[SevenNet-l3i5 (machine-learned potential)] CaRu2HfO6 (R32): unit cell volume (hexagonal axes) = 342.4 Å³, number of formula units Z = 3
[DFT-r2SCAN] Al4GaN5 (Immm, orthorhombic): volume of the unit cell = 169.2 Å³, number of formula units Z = 2
[r2SCAN+rVV10] Ba5Ge5N2 (Imm2, orthorhombic): cell volume = 625.4 Å³, number of formula units Z = 2, volume per atom = 26.06 Å³
[Stillinger-Weber (force field)] ZnHgCdTe3 (Imm2, orthorhombic): unit-cell volume (12 atoms) = 382.8 Å³